Simulation summary

r2SCAN meta-GGA gives SnB3O6 [Pa-3] a volume per atom of 14.6 Å³ per atom. r2SCAN meta-GGA predicts that the BCl2H4KZn(100) surface [P2_1/m] (terminated by half a plane of K over H and Cl) has an isotropic part of the surface stress tensor (positive for tension) of -0.1 N/m.